1. CaO, Schottky pair, rock-salt: RPA+ on HSE06's orbitals (remark: not checked against measurements) formation energy with the defects far apart and fully ionised 6.32 eV
2. amorphous Ta2O5, Cd on Ta's site, mean over sites, Fermi level at the valence band's top, against hcp Cd and bcc Ta: r2SCAN (remark: the same calculation in HSE06 failed its lab check; a learned potential made the glass) defect formation energy E_f in the -1 charge state 10.89 eV, defect formation energy E_f in the -2 charge state 12.49 eV, defect formation energy E_f in the -3 charge state 13.35 eV
3. amorphous O-Zn-Sn (20 at.% Zn and 20 at.% Sn, balance O), H interstitial defect, site-averaged, EF at the VBM, chemical potential referenced to molecular H2: r2SCAN (remark: the same calculation in HSE06 failed its lab check; a learned potential made the glass) defect formation energy E_f in the +1 charge state -2.38 eV
4. amorphous O-La-Si (18.2 at.% La and 18.2 at.% Si, balance O), Y substitutional on La, average over sites, Fermi level at the valence band maximum, relative to hcp Y and double-hcp La metals: r2SCAN (remark: the same calculation in HSE06 failed its lab check; a learned potential made the glass) defect formation energy E_f in the +1 charge state -0.32 eV, defect formation energy E_f in the 0 charge state -0.15 eV, defect formation energy E_f in the -1 charge state 4.29 eV
5. amorphous HfSiO4, H on O's site, mean over sites, Fermi level at the valence band's top, against H2 molecules and O2 molecules: HSE06 (remark: this method failed its lab check; a learned potential made the glass) defect formation energy E_f in the +1 charge state 1.30 eV, defect formation energy E_f in the 0 charge state 5.97 eV, defect formation energy E_f in the -1 charge state 10.41 eV
6. amorphous O-In-Ga-Zn (14.3 at.% In, 14.3 at.% Ga and 14.3 at.% Zn, balance O), Mg interstitial defect, averaged over sites, EF = E_VBM, μ_Mg from hcp Mg: r2SCAN (remark: the same calculation in HSE06 failed its lab check; a learned potential made the glass; only 1 of 6 sites gave a value) defect formation energy E_f in the 0 charge state -2.12 eV
7. amorphous O-Al-Si (25 at.% Al and 12.5 at.% Si, balance O), H substitutional on O, site-averaged, EF at the VBM, chemical potentials referenced to molecular H2 and O2: HSE06 (remark: this method failed its lab check; a learned potential made the glass; HSE06 spreads holes too much in silica; the carrier often lies away from the defect) defect formation energy E_f in the -1 charge state 10.93 eV